{"compound": "CoZnCr4O8 (cobalt zinc chromium oxide)", "space_group": "F-43m, No. 216", "method": "LDA+U", "remark": "other calculations of this phase find no net moment", "total magnetic moment per formula unit [μB]": 15.00}
{"compound": "Ba2ThS3 (barium thorium sulfide)", "space_group": "P-3m1, No. 164", "method": "DFT (PBEsol)", "total magnetic moment per formula unit [μB]": 0.00}